First-principles data

Pb5O2F6 (space group Cm) by GGA-PBE → cell volume 623.5 Å³, number of formula units Z 2
Bi₂Sb₂Se₃Te₃ (space group Pm) by r²SCAN → conventional cell volume 316.6 Å³, number of formula units Z 1
Zr2TaSe4Te2 (space group C2/m) by r²SCAN → unit cell volume 507.7 Å³, number of formula units Z 2, volume per atom 28.20 Å³
Cd₂Zn₅O₇ (space group R3m) by r2SCAN+rVV10 → cell volume (hexagonal axes) 537.8 Å³, number of formula units Z 3, volume per atom 12.80 Å³
V₁₁Co (space group Immm) by r²SCAN → cell volume V (24 atoms) 309.6 Å³
Ga₃AlO₆ (space group Cm) by LDA → volume of the conventional unit cell 199.4 Å³, number of formula units Z 2, volume per atom 9.971 Å³
Pd2In3 (space group P-3m1) by LDA → volume of the conventional unit cell (Z = 1) 94.82 Å³
Zr₃AuGa (space group Pmc2₁) by r²SCAN → conventional cell volume 205.5 Å³, number of formula units Z 2
SnGeS₃ (space group P2₁/c) by RPBE (remark: it relaxed far from the starting structure) → unit cell volume (20 atoms) 705.2 Å³
HfTiO4 (space group P-4m2) by GGA-PBEsol → unit cell volume 61.45 Å³, number of atoms in the cell 6
NaMgBi (space group P4/nmm) by GGA-PBEsol → cell volume V (6 atoms) 170.9 Å³, volume per atom 28.48 Å³
HgAl₂ (space group Fm3̄m) by LDA → conventional cell volume (Z = 4) 237.7 Å³